Q: What does r2SCAN + SOC give for La2MgNi16 [R3m]?
A: The magnetocrystalline anisotropy K is 0.68 MJ/m³, the MAE is 0.066 meV per magnetic atom, the magnetic anisotropy field H_K is 5.4 T, the hardness parameter κ is 2.89, the upper limit of the energy product is 20 kJ/m³ and the spin-only magnetisation is 0.32 T.

Task: estimate the r2SCAN + SOC result for Ni14IrGa [Amm2].
Answer: magnetocrystalline anisotropy K 1.08 MJ/m³, MAE 0.079 meV per magnetic atom, magnetic anisotropy field H_K 4.1 T, hardness parameter κ 1.74, upper limit of the energy product 89 kJ/m³ and spin-only magnetisation 0.67 T

Task: estimate the r2SCAN + SOC result for CoGa2TeO8 [Cmmm].
Answer: magnetocrystalline anisotropy K 0.0094 MJ/m³ and MAE 0.0071 meV per magnetic atom

Task: estimate the r2SCAN + SOC result for Rb3Mn2Cl7 [I4/mmm].
Answer: magnetocrystalline anisotropy K 0.0076 MJ/m³ and MAE 0.0078 meV per magnetic atom

Q: What does r2SCAN + SOC give for TlGeVI6 [P312]?
A: The magnetocrystalline anisotropy K is 1.22 MJ/m³ and the MAE is 2.6 meV per magnetic atom.

Task: estimate the r2SCAN + SOC result for Fe2CoPt2 [C2/m].
Answer: magnetocrystalline anisotropy K 4.32 MJ/m³, MAE 0.60 meV per magnetic atom, magnetic anisotropy field H_K 7.1 T, hardness parameter κ 1.53, upper limit of the energy product 463 kJ/m³ and spin-only magnetisation 1.52 T

Q: What does r2SCAN + SOC give for MoCoNi2 [I-4m2]?
A: The magnetocrystalline anisotropy K is -0.60 MJ/m³ and the MAE is -0.17 meV per magnetic atom.

Task: estimate the r2SCAN + SOC result for BaMnTeO6 [P312].
Answer: magnetocrystalline anisotropy K 0.045 MJ/m³ and MAE 0.037 meV per magnetic atom

Q: What does r2SCAN + SOC give for Ni2RuPt3 [Cmmm]?
A: The magnetocrystalline anisotropy K is 6.60 MJ/m³, the MAE is 1.1 meV per magnetic atom, the magnetic anisotropy field H_K is 36 T, the hardness parameter κ is 6.26, the upper limit of the energy product is 42 kJ/m³ and the spin-only magnetisation is 0.46 T.

Q: What does r2SCAN + SOC give for C4H4MnN8O2 [P2_1/c]?
A: The magnetocrystalline anisotropy K is 0.020 MJ/m³ and the MAE is 0.025 meV per magnetic atom.

Task: estimate the r2SCAN + SOC result for La2Fe2C3 [C2/m].
Answer: magnetocrystalline anisotropy K 0.54 MJ/m³ and MAE 0.18 meV per magnetic atom

Task: estimate the r2SCAN + SOC result for Nb2Mn3Pt [R-3m].
Answer: magnetocrystalline anisotropy K 2.91 MJ/m³ and MAE 0.56 meV per magnetic atom

Q: What does r2SCAN + SOC give for FePd3Au [C2/c]?
A: The magnetocrystalline anisotropy K is 0.45 MJ/m³, the hardness parameter κ is 1.19, the upper limit of the energy product is 79 kJ/m³ and the spin-only magnetisation is 0.63 T.

Task: estimate the r2SCAN + SOC result for MnFe5Co6 [Immm].
Answer: magnetocrystalline anisotropy K 0.038 MJ/m³, MAE 0.0027 meV per magnetic atom and spin-only magnetisation 2.43 T

Task: estimate the r2SCAN + SOC result for Fe3CoP2 [Pmc2_1].
Answer: magnetocrystalline anisotropy K 0.87 MJ/m³, MAE 0.12 meV per magnetic atom, magnetic anisotropy field H_K 2.4 T, hardness parameter κ 1.16, upper limit of the energy product 162 kJ/m³ and spin-only magnetisation 0.90 T

Q: What does r2SCAN + SOC give for Cu2Cr3AsS8 [R-3m]?
A: The magnetocrystalline anisotropy K is -0.10 MJ/m³, the MAE is -0.053 meV per magnetic atom and the spin-only magnetisation is 0.38 T.

Task: estimate the r2SCAN + SOC result for Y2CrGaC [P4/mmm].
Answer: magnetocrystalline anisotropy K -0.35 MJ/m³ and MAE -0.21 meV per magnetic atom

Q: What does r2SCAN + SOC give for MnFe2Ru [I4/mmm]?
A: The magnetocrystalline anisotropy K is 2.61 MJ/m³, the MAE is 0.28 meV per magnetic atom, the magnetic anisotropy field H_K is 12 T, the hardness parameter κ is 3.18, the upper limit of the energy product is 64 kJ/m³ and the spin-only magnetisation is 0.57 T.

Q: What does r2SCAN + SOC give for Na2CrZrSe4 [P2/m]?
A: The magnetocrystalline anisotropy K is 0.034 MJ/m³, the MAE is 0.038 meV per magnetic atom, the magnetic anisotropy field H_K is 0.33 T, the hardness parameter κ is 0.80, the upper limit of the energy product is 13 kJ/m³ and the spin-only magnetisation is 0.26 T.

Q: What does r2SCAN + SOC give for ZrCoRhIn [F-43m]?
A: The magnetocrystalline anisotropy K is -0.42 MJ/m³ and the MAE is -0.17 meV per magnetic atom.

Q: What does r2SCAN + SOC give for AcMnOTe2 [C2/m]?
A: The magnetocrystalline anisotropy K is 3.82 MJ/m³, the MAE is 2.9 meV per magnetic atom, the magnetic anisotropy field H_K is 24 T, the hardness parameter κ is 5.52, the upper limit of the energy product is 31 kJ/m³ and the spin-only magnetisation is 0.40 T.

Q: What does r2SCAN + SOC give for V5Ga4 [P6_3/mcm]?
A: The magnetocrystalline anisotropy K is -0.18 MJ/m³ and the MAE is -0.029 meV per magnetic atom.

Task: estimate the r2SCAN + SOC result for ZnMnIn2F6 [Fm-3m].
Answer: magnetocrystalline anisotropy K -0.035 MJ/m³ and MAE -0.032 meV per magnetic atom

Task: estimate the r2SCAN + SOC result for BaMnRhAs2 [I-4m2].
Answer: magnetocrystalline anisotropy K 0.39 MJ/m³ and MAE 0.27 meV per magnetic atom